Calculated properties

trigonal LiTl2RhBr6 in P-3m1, trigonal by r2SCAN+rVV10 -> mean electron mass 1.10 electron masses
Rb2KLiTe2 in Ibam by r2SCAN+rVV10 -> mean electron mass 0.28 electron masses
trigonal SnZn2SeTe2 in P3m1, trigonal by TASK -> mean electron mass 0.55 electron masses
rhombohedral LiAg3TiSeS3 in R3m, rhombohedral by PBEsol+U -> mean electron mass 0.88 electron masses
Y2Se2S in C2/m by r2SCAN+rVV10 -> mean electron mass 0.74 electron masses
K2Th(BO3)2 in R-3m by r2SCAN meta-GGA -> mean electron mass 0.55 electron masses
CaMgAgAlS4 in I-4 by DFT-LDA -> mean electron mass 0.25 electron masses
tetragonal Sr2MgRhO6 in I4/m, tetragonal by r2SCAN meta-GGA -> mean electron mass 0.74 electron masses
orthorhombic Ac2MgH8 in Imm2, orthorhombic by r2SCAN meta-GGA -> mean electron mass 0.48 electron masses
C4H4N2 in Pna21 by r2SCAN+rVV10 -> mean electron mass 4.60 electron masses
monoclinic Na2USnS4 in P2/m, monoclinic by r2SCAN meta-GGA -> mean electron mass 8.70 electron masses
ZrGeO4 in C2221 by DFT (PBEsol) -> mean electron mass 0.80 electron masses